Computed values

Formula; Space group; Theory; Remark; Result
trigonal Ti3O; P-31c, No. 163; r2SCAN+rVV10; -; "volume of the conventional unit cell 214.4 Å³; number of atoms in the cell 16"
hcp Mg; P63/mmc, No. 194; GGA-PBEsol; -; conventional cell volume (2 atoms) 45.00 Å³
rhombohedral RbHS; R3m, No. 160; HSE06; -; "volume of the conventional unit cell (hexagonal axes, Z = 3) 247.1 Å³; volume per atom 27.46 Å³"
cubic PbO; Fm-3m, No. 225; PET-OMat-S (machine-learned potential); -; "volume of the conventional unit cell 145.6 Å³; number of formula units Z 4"
monoclinic PtCoAl3; P21/m, No. 11; GGA-PBEsol; -; "unit cell volume 146.2 Å³; number of formula units Z 2; volume per atom 14.62 Å³"
monoclinic Tl2Pb2O3; C2/c, No. 15; r²SCAN; -; "unit-cell volume 634.5 Å³; number of atoms in the cell 28"
Ag2ZnSiS4; Pmn21; r²SCAN; -; unit cell volume (Z = 2) 332.3 Å³
cubic MnRh; Pm-3m, No. 221; r²SCAN; not the ground state; volume of the unit cell (Z = 1) 28.08 Å³
Cd2CuO2Cl2; I4/mmm; LDA; -; "volume of the conventional unit cell (14 atoms) 201.5 Å³; volume per atom 14.40 Å³"
orthorhombic ordered ScSe0.75S0.25; Cmmm, No. 65; r²SCAN; -; "unit cell volume (16 atoms) 315.7 Å³; volume per atom 19.73 Å³"
scheelite-type SrMoO4; -; r2SCAN+rVV10; -; "unit cell volume 345.4 Å³; number of formula units Z 4"
Co2Pd2Ni5; C2/m; SevenNet-0 (machine-learned potential); -; "volume of the conventional unit cell (Z = 2) 215.2 Å³; volume per atom 11.95 Å³"
Na2CuAsTe4; I-42m; r²SCAN; -; "conventional cell volume 536.2 Å³; number of atoms in the cell 16"
BaCa2LaIr; P4/mmm; r²SCAN; -; "unit cell volume 188.2 Å³; number of formula units Z 1; volume per atom 37.65 Å³"
monoclinic Sr3MgCdSb2Te2; P2/m, No. 10; r2SCAN+rVV10; -; "unit cell volume (Z = 2) 596.9 Å³; volume per atom 33.16 Å³"
tetragonal Sm2Fe2O3Se2; I4/mmm, No. 139; CHGNet 0.3.0 (machine-learned potential); -; cell volume V (18 atoms) 312.6 Å³